Computed values

formula & space group & method & shear modulus [GPa] & elastic modulus [GPa] \\
\hline
BiFe$_{2}$AsO$_{6}$ & Cmc2$_{1}$, no. 36 & r2SCAN+U & 37 & 93 \\